Calculated properties

triclinic PtSi3As2 (P1, no. 1), Si vacancy (VSi), 1a site at x = 0.19, y = 0.75, z = 0.84, growth conditions giving the lowest defect formation energy
functional: r2SCAN with HSE06 band edges
remark: further charges may be stable
E_f(q = +1, EF = E_VBM): 2.16 eV
E_f(q = -1, EF = E_VBM): 2.31 eV
E_f(q = -2, EF = E_VBM): 2.93 eV
E_f(q = -3, EF = E_VBM): 4.12 eV

ilmenite-type magnesium metastannate (R-3, no. 148), N dopant on an O site (NO), optimal growth conditions for forming the defect
functional: r2SCAN with HSE06 band edges
E_f(q = +2, EF = E_VBM): 0.20 eV
E_f(q = 0, EF = E_VBM): 3.23 eV
E_f(q = -1, EF = E_VBM): 6.07 eV